When C₈H₁₃NO₂ (space group P2₁, #4) is calculated with r²SCAN+rVV10, the formation energy relative to the convex hull is 119 meV per atom, the E_coh per atom is 4.56 eV per atom and the density is 1.30 g/cm³.
We ran r2SCAN on ThTi2O6 (space group C2/m) and found that its formation energy relative to the convex hull is 0.0 meV per atom, its E_coh per atom is 7.21 eV per atom, its density is 6.06 g/cm³ and its SOC-corrected formation energy is -3.616 eV per atom. In the lab, it shows a density of 6.13 g/cm³ (synthetic, calcined hydroxides, X-ray diffraction) and a formation enthalpy of -3095 kJ/mol (monoclinic (thorutite), 298 K).
When α-Ti₄Bi₂O₁₁ is calculated with r2SCAN, the formation energy relative to the convex hull is 0.0 meV per atom, the E_coh per atom is 5.96 eV per atom, the density is 6.24 g/cm³ and the SOC-corrected formation energy is -2.699 eV per atom. Measurements on it find a density of 6.1 g/cm³ (single crystal, pycnometric).
When RbLiBi2Mo4O16 (space group C2/c) is calculated with r2SCAN, the formation energy relative to the convex hull is 0.0 meV per atom, the E_coh per atom is 5.17 eV per atom, the density is 5.66 g/cm³ and the SOC-corrected formation energy is -2.002 eV per atom.
We ran r²SCAN+rVV10 on Cs₄HTeI (space group I4mm, #107) and found that its formation energy relative to the convex hull is 36 meV per atom, its E_coh per atom is 2.47 eV per atom, its density is 4.07 g/cm³ and its SOC-corrected formation energy is -1.123 eV per atom.
We ran r2SCAN on NiLaCa₂Ba (space group P4/mmm, #123) and found that its formation energy relative to the convex hull is 51 meV per atom, its E_coh per atom is 3.01 eV per atom and its density is 3.70 g/cm³.
When CuGeO₃ (space group Pbam, #55) is calculated with r²SCAN+U, the formation energy relative to the convex hull is 14 meV per atom and the density is 5.09 g/cm³. Measurements on CuGeO3 (Pmma) find a density of 5.11 g/cm³.
When VPuCsSe₄ (space group P2₁/m, #11) is calculated with r²SCAN+rVV10, the formation energy relative to the convex hull is 59 meV per atom, the E_coh per atom is 4.27 eV per atom, the density is 5.80 g/cm³ and the SOC-corrected formation energy is -1.372 eV per atom.
We ran r2SCAN on layered perovskite Ti₂Ca₃O₇ and found that its formation energy relative to the convex hull is 11 meV per atom, its E_coh per atom is 6.36 eV per atom and its density is 3.81 g/cm³. As measured, it has a density of 3.75 g/cm³ (annealed at 1200 C).
We ran r2SCAN on RbYTe₂O₆ (space group Pnma, #62) and found that its formation energy relative to the convex hull is 0.0 meV per atom, its E_coh per atom is 4.68 eV per atom, its density is 4.80 g/cm³ and its SOC-corrected formation energy is -2.027 eV per atom.
When C₁₂H₁₂BN₈O₄PbRe (space group P1̄, #2) is calculated with r²SCAN+rVV10, the formation energy relative to the convex hull is 177 meV per atom, the E_coh per atom is 5.14 eV per atom, the density is 2.88 g/cm³ and the SOC-corrected formation energy is -0.321 eV per atom.
When Na3LaPu2Te6 (space group C2/m) is calculated with r²SCAN+rVV10, the formation energy relative to the convex hull is 0.0 meV per atom, the E_coh per atom is 3.96 eV per atom, the density is 6.13 g/cm³ and the SOC-corrected formation energy is -1.439 eV per atom.
We ran r2SCAN on CsBaRhH6 (space group F-43m) and found that its formation energy relative to the convex hull is 7 meV per atom, its E_coh per atom is 2.98 eV per atom and its density is 4.29 g/cm³.
We ran r2SCAN on NpAcO₄ (space group C2/c, #15) and found that its formation energy relative to the convex hull is 35 meV per atom, its E_coh per atom is 6.76 eV per atom, its density is 9.30 g/cm³ and its SOC-corrected formation energy is -3.574 eV per atom.
We ran r²SCAN+U on Cr₃Fe₂MgO₈ (space group Cm, #8) and found that its formation energy relative to the convex hull is 11 meV per atom and its density is 4.71 g/cm³.
When Mo₃WS₈ (space group P6̄m2, #187) is calculated with r²SCAN+rVV10, the formation energy relative to the convex hull is 0.0 meV per atom, the E_coh per atom is 5.22 eV per atom, the density is 5.57 g/cm³ and the SOC-corrected formation energy is -0.965 eV per atom.
We ran r²SCAN+rVV10 on OsRb₂I₂Br₄ (space group Fmmm, #69) and found that its formation energy relative to the convex hull is 30 meV per atom, its E_coh per atom is 3.08 eV per atom, its density is 5.10 g/cm³ and its SOC-corrected formation energy is -0.966 eV per atom.
When Rb4KPu3O12 (space group I4/m) is calculated with r²SCAN+U, the formation energy relative to the convex hull is 0.0 meV per atom and the density is 6.46 g/cm³.
We ran r2SCAN on TiLa₂S₅ (space group Pnma, #62) and found that its formation energy relative to the convex hull is 17 meV per atom, its E_coh per atom is 5.53 eV per atom and its density is 4.77 g/cm³.
We ran r2SCAN on Ga₂NaKH₈ (space group R3̄m, #166) and found that its formation energy relative to the convex hull is 0.0 meV per atom, its E_coh per atom is 2.40 eV per atom and its density is 2.19 g/cm³.
When Am₂O₉P₂ (space group Cmce, #64) is calculated with r2SCAN, the formation energy relative to the convex hull is 47 meV per atom, the E_coh per atom is 5.56 eV per atom, the density is 5.84 g/cm³ and the SOC-corrected formation energy is -2.786 eV per atom.
We ran r²SCAN+rVV10 on C₁₂H₈Cl₂N₂O₂Os (space group Pc, #7) and found that its formation energy relative to the convex hull is 218 meV per atom, its E_coh per atom is 5.35 eV per atom, its density is 2.40 g/cm³ and its SOC-corrected formation energy is -0.248 eV per atom.
We ran r²SCAN+rVV10 on Sn3Bi4 (space group P-43m) and found that its formation energy relative to the convex hull is 71 meV per atom, its E_coh per atom is 2.87 eV per atom, its density is 7.62 g/cm³ and its SOC-corrected formation energy is 0.096 eV per atom.
When MoY₂Ba₃O₉ (space group P3̄m1, #164) is calculated with r2SCAN, the formation energy relative to the convex hull is 9 meV per atom, the E_coh per atom is 6.22 eV per atom and the density is 5.93 g/cm³.